{"compound": "cristobalite-type boron arsenate", "space_group": "No. 82", "system": "Fe-on-As substitution (FeAs), at the defect's most favorable μ limit", "method": "r2SCAN with HSE06 band edges", "remark": "further charges may be stable", "formation energy (charge -4, Fermi level at VBM) [eV]": 23.32}